First-principles data

HSE06 hybrid DFT predicts that CsGaSb₄Si₂Se₁₂ in I4̄2d has a calculated least direct gap of 2.99 eV and a calculated band gap with spin-orbit coupling of 2.86 eV.
r2SCAN meta-GGA gives Ag₇VF₁₂ in R3̄ a calculated least direct gap of 0.21 eV.
r2SCAN+rVV10 predicts that C6H21Cl3N2 in P21 has a calculated least direct gap of 6.14 eV.
HSE06 hybrid DFT gives CsCuPu₂S₄ in Cmcm a calculated least direct gap of 1.31 eV.
HSE06 hybrid DFT predicts that C₁₀H₁₀N₈ in P2₁/c has a calculated least direct gap of 2.15 eV and a calculated band gap with spin-orbit coupling of 2.12 eV.
HSE06 hybrid DFT gives BaSrPbSi₃O₉ in P1̄ a calculated least direct gap of 5.63 eV and a calculated band gap with spin-orbit coupling of 5.27 eV.
HSE06 hybrid DFT predicts that C₆H₂₀FeN₁₄O₈ in P1̄ has a calculated least direct gap of 3.08 eV.
HSE06 hybrid DFT gives Ba₂Zn₂F₉ in Pnma a calculated least direct gap of 0.18 eV.
HSE06 hybrid DFT gives Fr₂VSe₂S in C2/m a calculated least direct gap of 2.17 eV, a calculated band gap with spin-orbit coupling of 2.08 eV and a calculated least direct gap with spin-orbit coupling of 2.16 eV.
HSE06 hybrid DFT predicts that KTlPuBr₆ in P3̄1c has a calculated least direct gap of 1.62 eV.
HSE06 hybrid DFT predicts that ScMo₂O₆ in P2₁/c has a calculated least direct gap of 1.19 eV, a density of 5.43 g/cm³ and an energy above competing phases of 49 meV/atom.
HSE06 hybrid DFT gives C11H13ON4Cl in P1 a calculated least direct gap of 4.28 eV and a calculated band gap with spin-orbit coupling of 4.13 eV.